Simulation summary

At the r²SCAN level, La4Pt2Pd2As3P (Imm2, no. 44) shows a cell volume of 532.2 Å³ and a number of atoms in the cell of 24.
At the r²SCAN level, PaPt3 (P63/mmc) shows a cell volume of 143.8 Å³, a number of formula units Z of 2 and a volume per atom of 17.98 Å³.
According to PBEsol, Zr3SnSi (Cmmm, no. 65) has a cell volume (Z = 4) of 401.9 Å³.
At the SevenNet-l3i5 (machine-learned potential) level, HfZr2SiN4 (Pmm2, no. 25) shows a cell volume (8 atoms) of 90.46 Å³.
According to r²SCAN, MnFe3 (Pmma, no. 51) has a cell volume of 90.96 Å³ and a number of formula units Z of 2.
At the PET-OMAD-S (machine-learned potential) level, chalcopyrite CuBSe2 (I-42d, no. 122) shows a cell volume of 264.7 Å³ and a number of formula units Z of 4.
At the PET-OMat-S (machine-learned potential) level, copper fluorosilicate (R-3, no. 148) shows a cell volume (hexagonal axes, 24 atoms) of 276.8 Å³.
According to BLYP, wurtzite CdTe (P63mc) has a cell volume of 155.3 Å³ and a number of formula units Z of 2.
At the r2SCAN+rVV10 level, LaNi2SbC (Cmcm, no. 63) shows a cell volume of 334.9 Å³ and a number of formula units Z of 4.
According to LDA+U, ordered CdS0.5Te0.5 (P-4m2, no. 115) has a cell volume (4 atoms) of 113.3 Å³ and a volume per atom of 28.33 Å³.
According to r2SCAN+rVV10, Ta4C3P (P63/mmc, no. 194) has a cell volume (Z = 2) of 194.4 Å³ and a volume per atom of 12.15 Å³.
At the r²SCAN level, Ni2Pd11Sn3 (P4/mmm, no. 123) shows a cell volume (Z = 1) of 244.3 Å³.
At the MACE-MPA-0+D3(BJ) (machine-learned potential) level, ScTeBr (C2/m, no. 12) shows a cell volume of 412.8 Å³, a number of formula units Z of 4 and a volume per atom of 34.40 Å³.
According to PBEsol, Os2Co3Ge (P-3m1, no. 164) has a cell volume of 72.30 Å³, a number of atoms in the cell of 6 and a volume per atom of 12.05 Å³.
According to LDA, Ag6CuNiIn4 (Cm, no. 8) has a cell volume (Z = 2) of 402.9 Å³ and a volume per atom of 16.79 Å³.
At the r²SCAN level, Cs2Cd2SPo2 (C2/m, no. 12) shows a cell volume of 559.4 Å³, a number of formula units Z of 2 and a volume per atom of 39.96 Å³.
At the HSE06 level, scheelite-type PWO shows a cell volume of 366.8 Å³ and a number of atoms in the cell of 24.
At the PBEsol level, niobium trialuminide (P4/mmm, no. 123) shows a cell volume of 65.55 Å³ and a number of atoms in the cell of 4.
According to r²SCAN, SrAu3Ga3 (Pmmn, no. 59) has a cell volume of 281.0 Å³ and a number of formula units Z of 2.
According to PBEsol, Cu2AgSbTe4 (C2/m, no. 12) has a cell volume of 391.3 Å³ and a number of atoms in the cell of 16.
At the r2SCAN+U level, Ba4SrFeSb2O12 (Fmm2, no. 42) shows a cell volume (80 atoms) of 1184 Å³.
At the PBEsol level, MgHg2ZnTe4 (R3m) shows a cell volume (hexagonal axes, 24 atoms) of 619.6 Å³.
According to r²SCAN, RbLiCd3S4 (Cm, no. 8) has a cell volume of 450.0 Å³, a number of atoms in the cell of 18 and a volume per atom of 25.00 Å³.
According to PBEsol, Li2GeSSe2 (Imm2, no. 44) has a cell volume of 262.1 Å³ and a number of atoms in the cell of 12.